Task: estimate the DFT (r2SCAN) result for orthorhombic MoB₂ (molybdenum boride) (space group No. 59).
Answer: formation energy -0.35 eV per atom
In experiments on MoB2 (hexagonal, P6/mmm), the formation enthalpy is -96.2 kJ/mol, or -0.332 eV/atom (298 K).

Task: estimate the DFT (r2SCAN) result for cubic Pr-Tl compound PrTl₃ (space group No. 221).
Answer: formation energy -0.40 eV per atom
Experimentally, it has a formation enthalpy of -43.77 kcal/mol (AuCu3 type, 298 K, DTA).

Task: estimate the DFT-LDA result for rhombohedral Cs₃In₃P₂ (cesium indium phosphide) (space group No. 166) (remark: doubtful: it includes the strain energy of another functional's geometry).
Answer: formation energy -0.18 eV per atom

Q: What does DFT (r2SCAN) give for hexagonal Ti-Pt-Ga compound Ti₂PtGa₃ (space group No. 194)?
A: The formation energy is -0.63 eV per atom.

Task: estimate the DFT (r2SCAN) result for tetragonal Sc₂FeSi₂ (scandium iron silicide) (space group No. 127).
Answer: formation energy -0.65 eV per atom

Task: estimate the DFT (r2SCAN) result for LaMn2SiGeC (space group P4mm).
Answer: formation energy -0.44 eV per atom

Q: What does DFT (r2SCAN) give for MoRh5Zn4 (space group P4/mmm)?
A: The formation energy is -0.38 eV per atom.

Q: What does DFT (r2SCAN) give for cubic SrAcB₁₂ (strontium actinium boride) (space group No. 225)?
A: The formation energy is -0.57 eV per atom.

Q: What does r2SCAN+rVV10 give for triclinic CsAg₂IrCl₈ (cesium silver iridium chloride) (space group No. 2)?
A: The formation energy is -0.95 eV per atom.

Task: estimate the LAK result for tetragonal Rh₄Ni₂In₂BC (space group No. 139) (remark: doubtful: it includes the strain energy of another functional's geometry).
Answer: formation energy -0.24 eV per atom

Q: What does r2SCAN+rVV10 give for monoclinic Li₃CePa₂Te₆ (lithium cerium protactinium telluride) (space group No. 12)?
A: The formation energy is -1.17 eV per atom.

Task: estimate the hybrid DFT (HSE06) result for tetragonal ordered Hf₀.₅Ti₀.₅V₃ (space group No. 99) (1/1 superlattice).
Answer: formation energy 0.07 eV per atom

Q: What does r2SCAN+rVV10 give for cubic ordered AlSb₀.₇₅As₀.₂₅ (space group No. 215)?
A: The formation energy is -0.30 eV per atom.

Q: What does BEEF-vdW give for orthorhombic W-Nb-Pt compound WNbPt₂ (space group No. 65)?
A: The formation energy is -0.37 eV per atom.

Q: What does r2SCAN+U give for monoclinic CrP₃O₉ (space group No. 9)?
A: The formation energy is -2.42 eV per atom.

Task: estimate the DFT (r2SCAN) result for triclinic Ir₆Pt₂B₈IBr₂ (space group No. 2).
Answer: formation energy -0.26 eV per atom